{"compound": "CsCdP", "space_group": "P-6m2", "method": "WC", "volume of the unit cell [Å³]": 94.42, "number of formula units Z": 1}
{"compound": "MgCdZnS3", "space_group": "P63mc", "method": "SCAN+rVV10", "conventional cell volume (12 atoms) [Å³]": 265.3}
{"compound": "InZn6Mg", "space_group": "No. 187", "method": "DFT-LDA", "unit cell volume (Z = 1) [Å³]": 125.6}
{"compound": "NpBa2K2O6", "space_group": "No. 12", "method": "r²SCAN", "unit cell volume [Å³]": 466.6, "number of atoms in the cell": 22}
{"compound": "NiTiHfSi3", "space_group": "No. 6", "method": "r²SCAN", "cell volume V [Å³]": 88.97, "number of formula units Z": 1}
{"compound": "Al2PAs", "space_group": "P4/mmm", "method": "GFN1-xTB (tight binding)", "cell volume [Å³]": 66.95, "number of formula units Z": 1, "volume per atom [Å³]": 16.74}
{"compound": "Al2Pd", "space_group": "No. 225", "method": "revTPSS", "cell volume [Å³]": 204.6, "number of atoms in the cell": 12}
{"compound": "rhenium tribromide (ReBr3)", "space_group": "No. 166", "method": "r²SCAN", "cell volume V (hexagonal axes) [Å³]": 2323, "number of atoms in the cell": 72}
{"compound": "Zn2Hg3MgO6", "space_group": "No. 156", "method": "rVV10", "unit cell volume [Å³]": 179.9, "number of formula units Z": 1}
{"compound": "Ga2PAs", "space_group": "No. 8", "method": "PET-OMAD-S (machine-learned potential)", "unit cell volume (16 atoms) [Å³]": 341.7}
{"compound": "Au3Pd3Mg", "space_group": "No. 176", "method": "r2SCAN+D3(BJ)-ATM", "unit cell volume [Å³]": 225.6, "number of formula units Z": 2}
{"compound": "TaHfSi", "space_group": "Fmmm", "method": "PET-OMAD-S (machine-learned potential)", "volume of the unit cell (Z = 8) [Å³]": 404.7}
{"compound": "NbNaO2", "space_group": "No. 194", "method": "HSE", "conventional cell volume (Z = 2) [Å³]": 86.48}
{"compound": "Sn2GeSi9", "space_group": "No. 156", "method": "r2SCAN+rVV10", "volume of the unit cell (12 atoms) [Å³]": 268.1}
{"compound": "β-silver iodide", "space_group": "No. 186", "method": "GGA-PBEsol", "unit-cell volume (Z = 2) [Å³]": 134.0, "volume per atom [Å³]": 33.50}
{"compound": "PbHgCd4O4(BO3)2", "space_group": "Pnma", "method": "r²SCAN", "volume of the unit cell [Å³]": 925.9, "number of formula units Z": 4}
{"compound": "NbP", "space_group": "P-6m2", "method": "PET-OMAD-S (machine-learned potential)", "unit cell volume (2 atoms) [Å³]": 31.07, "volume per atom [Å³]": 15.53}
{"compound": "Ga4As2O9", "space_group": "No. 10", "method": "r²SCAN", "unit cell volume (Z = 4) [Å³]": 726.6}
{"compound": "BiNbO4", "space_group": "Cmc21", "method": "r²SCAN", "conventional cell volume [Å³]": 333.8, "number of atoms in the cell": 24}
{"compound": "gallium trichloride (GaCl3)", "space_group": "No. 2", "method": "DFT-LDA", "unit cell volume [Å³]": 206.9, "number of formula units Z": 2, "volume per atom [Å³]": 25.87}
{"compound": "HfTiS4", "space_group": "No. 164", "method": "PBE+D3(BJ)", "conventional cell volume [Å³]": 119.1, "number of formula units Z": 1}
{"compound": "AlZnRuNi", "space_group": "No. 47", "method": "r²SCAN", "volume of the unit cell [Å³]": 50.12, "number of formula units Z": 1}
{"compound": "CdNaAs", "space_group": "No. 62", "method": "PET-MAD-S 1.6 (machine-learned potential)", "conventional cell volume [Å³]": 270.7, "number of formula units Z": 4}
{"compound": "FeCuO3", "space_group": "No. 194", "method": "r2SCAN+U", "volume of the unit cell [Å³]": 103.7, "number of atoms in the cell": 10, "volume per atom [Å³]": 10.37}